[DFT-r2SCAN] Ru2PrB2 (Fddd) (remark: 4f moments left out): net magnetic moment per formula unit = 0.00 μB
[rev-vdW-DF2] Co2Pt8ZnCd (I4/mmm) (remark: another spin order may be lower): net magnetic moment per formula unit = 5.31 μB